DFT results

DFT-PBEsol run on antiperovskite Ti3InN finished: unit cell volume (5 atoms) = 71.45 Å³
r2SCAN+D3(BJ) run on Au4Se4Br3Cl (space group P1, #1) finished: unit cell volume = 326.9 Å³, number of formula units Z = 1
DFT-HSE06 run on NaYW2O8 (space group I-4) finished: unit cell volume = 305.7 Å³, number of atoms in the cell = 24, volume per atom = 12.74 Å³
DFT-PBEsol run on LaAlS3 (space group I-4m2) finished: unit cell volume (Z = 2) = 253.9 Å³
mBEEF run on Rb3K2AgBiSb (space group R3m, #160) finished: unit cell volume (hexagonal axes, Z = 3) = 990.6 Å³
r2SCANh run on Sr8CrSn7O24 (space group P-1, #2) finished: unit cell volume (Z = 1) = 514.8 Å³
PET-MAD-S 1.6 (machine-learned potential) run on CaPdGe (space group P21/c, #14) finished: unit cell volume (Z = 4) = 246.2 Å³
revTPSS run on MgGa2Te4 (space group C2) finished: unit cell volume = 452.2 Å³, number of formula units Z = 2, volume per atom = 32.30 Å³